DFT results

| Compound | Symmetry | Method | Energy above hull [meV/atom] | Density [g/cm³] | Formation energy with spin-orbit coupling [eV/atom] |
|---|---|---|---|---|---|
| trigonal VCeSbO6 | P-31c, no. 163 | r²SCAN+U | 64 | 5.92 | -2.602 |